Crystal & Symmetry & Case & Method & E$_g$ (DMFT, paramagnetic) [eV] & m*/m$_{DFT}$ from DMFT & Sommerfeld coefficient γ per formula unit from DMFT [mJ/(mol K²)] & Largest long-lived local moment along one axis in paramagnetic DMFT [μB] & Highest DMFT-calculated instantaneous local moment along the quantization axis [μB] \\
\hline
Mn2NbSi & Fm-3m & double counting: fixed, bands: pbesol, kelvin: 600 & PBEsol+DMFT at 600 K with a fixed double counting, paramagnetic & 0.0 & 1.50 & 17.6 & 0.50 & 1.91 \\